DFT results

Compound & Symmetry & System & Functional & Remark & Result \\
\hline
ZnBeGe2N4 & I-4 & Ir on Ge's site & r2SCAN, against HSE06's band edges & - & donor level below the CBM 1.86 eV; E$_A$ − E$_V$ 2.93 eV; min(E$_T$ − E$_V$, E$_C$ − E$_T$) for the deepest defect level 1.86 eV \\
MgZn$_2$Te$_3$ & Cc & $\mathrm{Li_{i}}$ center & r2SCAN+rVV10, against HSE06's band edges & - & donor level below the CBM 0.40 eV; E$_A$ − E$_V$ 2.18 eV; min(E$_T$ − E$_V$, E$_C$ − E$_T$) for the deepest defect level 0.40 eV \\
KNi$_2$AlO$_6$ & R$\bar{3}$ & $\mathrm{Co_{Ni}}$ center & r2SCAN, against HSE06's band edges & - & donor level below the CBM 2.39 eV; E$_A$ − E$_V$ 2.56 eV; min(E$_T$ − E$_V$, E$_C$ − E$_T$) for the deepest defect level 0.93 eV; classical carrier capture barrier ΔE$_b$ 5.18 eV \\
Zn4AlAsS4 & I-4 & P on S's site & r2SCAN, against HSE06's band edges & - & donor level below the CBM 2.49 eV; E$_A$ − E$_V$ 0.81 eV; min(E$_T$ − E$_V$, E$_C$ − E$_T$) for the deepest defect level 0.81 eV; photon energy at the acceptor emission maximum 1.81 eV; classical carrier capture barrier ΔE$_b$ 3.39 eV \\
Sc$_3$Ga$_5$O$_{12}$ & Ia$\bar{3}$d & $\mathrm{Pd_{Sc}}$ center & r2SCAN, against HSE06's band edges & - & donor level below the CBM 3.73 eV; E$_A$ − E$_V$ 2.22 eV; min(E$_T$ − E$_V$, E$_C$ − E$_T$) for the deepest defect level 2.22 eV \\
Ba3In3Ge2TaO14 & P3 & interstitial H & r2SCAN, against HSE06's band edges & - & donor level below the CBM 0.59 eV; E$_A$ − E$_V$ 3.79 eV; min(E$_T$ − E$_V$, E$_C$ − E$_T$) for the deepest defect level 0.59 eV; formation energy of interstitial H⁺ with the Fermi level at the valence band maximum (H$_2$ gas reference) -2.20 eV \\
BaSrO$_2$ & R$\bar{3}$m & $\mathrm{Na_{i}}$ center & a hydrogen-like model (on r2SCAN's band mass) & a hydrogen-like estimate & donor level below the CBM 0.01 eV; min(E$_T$ − E$_V$, E$_C$ − E$_T$) for the deepest defect level 0.01 eV \\
La$_6$Ge$_2$RuS$_{14}$ & P3 & $\mathrm{H_{i}}$ center & r2SCAN, against HSE06's band edges & - & donor level below the CBM 1.08 eV; E$_A$ − E$_V$ 1.13 eV; min(E$_T$ − E$_V$, E$_C$ − E$_T$) for the deepest defect level 1.08 eV; formation energy of interstitial H⁺ with the Fermi level at the valence band maximum (H$_2$ gas reference) 0.38 eV \\